Cu2AlInSe4 (I-4) by HSE06 hybrid DFT -> computed band gap 1.48 eV
Sn<sub>2</sub>PdRuSr (P4/nmm) by r2SCAN meta-GGA -> computed band gap with spin-orbit coupling 0.00 eV
amorphous Ge<sub>29</sub>Si<sub>30</sub>Se<sub>22</sub>S<sub>19</sub> by r²SCAN with HSE06's shift (remark: a learned potential made the glass) -> refractive index at 1550 nm 3.146
RhNi<sub>2</sub>Li (Cmmm) by r2SCAN meta-GGA -> formation energy -0.04 eV per atom
AgZnPtSb (F-43m) by HSE06 hybrid DFT -> lowest optical phonon at the zone centre (negative if imaginary) -29.58 cm⁻¹
Ti<sub>2</sub>HfCaO<sub>7</sub> (P-1) by r²SCAN with HSE06 band edges (remark: only lower bounds) -> n type limit below conduction band 0.15 eV
hcp Co, uniaxial strain ε = -2.4% along [1-100] by HSE06 hybrid DFT -> net magnetic moment 1.85 μB per atom [lab value: unstrained Co (P63/mmc): saturation moment per atom = 1.72 μB (from saturation magnetisation)]
Ga<sub>6</sub>Mn<sub>2</sub>Hf<sub>3</sub> (Pmmn), (011) surface by r2SCAN meta-GGA -> surface energy 1.53 J/m²
Mn<sub>3</sub>Cu<sub>3</sub>Te<sub>2</sub>O<sub>16</sub> (Cm) by r²SCAN+U -> states at Fermi level with spin-orbit coupling 0.13 per eV per atom
Sn<sub>3</sub>CdO<sub>4</sub> (I4mm) by rVV10 -> lowest optical phonon at the zone centre (negative if imaginary) 53.10 cm⁻¹
InBiBa<sub>2</sub>S<sub>5</sub> (Cmc2<sub>1</sub>) by HSE06 hybrid DFT -> computed least direct gap 2.76 eV, computed band gap with spin-orbit coupling 2.05 eV, computed least direct gap with spin-orbit coupling 2.49 eV [lab value: band gap = 1.55 eV]
rock-salt TiN (Fm-3m) by PET-OMat (a learned potential that was trained on PBE), at its own relaxed structure and not DFT's -> formation energy -1.72 eV per atom [lab value: formation enthalpy = -336 kJ/mol (NaCl type, 298 K)]
ZnGaInO<sub>4</sub> (P2/m), hydrogen at an interstitial site complexed with a vacant gallium site, alloy in an ordered configuration by HSE06 hybrid DFT (remark: the host may rearrange around v_Ga(0); v_Ga can rearrange into a lower defect) -> binding energy (positive if they attract) (Fermi level at mid-gap) 2.26 eV
YSbSe<sub>3</sub> (P2<sub>1</sub>/m), tellurium substitutional on antimony by r²SCAN+rVV10 with HSE06 band edges -> unpaired electrons (charge +1) 0.00, unpaired electrons (charge 0) 1, unpaired electrons (charge -1) 0.00
NiCo<sub>3</sub>Mg<sub>2</sub> (R-3m) by r2SCAN meta-GGA -> elastic constant (C11) 215 GPa, elastic constant (C12) 92.0 GPa, elastic constant (C13) 66.8 GPa, elastic constant (C33) 226 GPa, elastic constant (C44) 43.0 GPa, elastic constant (C14) 2.7 GPa
Sr2Cu5Ga4 (Fmmm) by r2SCAN meta-GGA -> field gradient Vzz (Sr) -4.06 ×10²¹ V/m², field gradient's asymmetry (Sr) 0.96, quadrupole coupling size (Sr) 30.0 MHz, highest NQR line (Sr) 4.60 MHz, field gradient Vzz (Ga) -7.97 ×10²¹ V/m², field gradient's asymmetry (Ga) 0.31